{"formula": "orthorhombic YScCr₂B₈", "sg": "Pmc2₁, No. 26", "xc": "r2SCAN", "average partial charge on yttrium by Bader partitioning [e]": 1.74, "average partial charge on scandium by Bader partitioning [e]": 1.70, "average partial charge on chromium by Bader partitioning [e]": 0.89, "average partial charge on boron by Bader partitioning [e]": -0.65}
{"formula": "hexagonal Ti₂PtCuAl₂ (112̄0) surface", "sg": "P6̄m2, No. 187", "case": "6.5 Å film", "xc": "PBEsol", "density of states within about 0.2 eV of the Fermi energy [states/eV per atom]": 0.983}
{"formula": "triclinic C₆H₁₄ClEuN₁₀O₇", "sg": "P1̄, No. 2", "xc": "r2SCAN+rVV10", "H–Cl nearest-neighbor distance [Å]": 2.15, "Eu–O nearest-neighbor distance [Å]": 2.38}
{"formula": "Zr2AuBe2", "sg": "P4/mbm", "case": "(221) surface", "xc": "r2SCAN", "surface energy per unit area [J m-2]": 2.23}
{"formula": "monoclinic ordered GaTa₀.₅Nb₀.₅O₄", "sg": "P2, No. 3", "xc": "HSE06", "B_0 [GPa]": 221}
{"formula": "tetragonal HgWI₆", "sg": "P4₂/mcm, No. 132", "xc": "r2SCAN+rVV10", "theoretical density [g cm⁻³]": 6.33, "decomposition energy (negative if stable) [meV per atom]": 216, "atomization energy per atom [eV per atom]": 2.23, "DOS at E_F [per eV per atom]": 0.60}
{"formula": "CaPtAuAl2", "sg": "Fmm2", "xc": "PBEsol", "B_0 [GPa]": 97}
{"formula": "Ca2Ru5Ga9", "sg": "I4/mmm", "xc": "r2SCAN", "interband ε_2 averaged over 800–2500 nm": 24}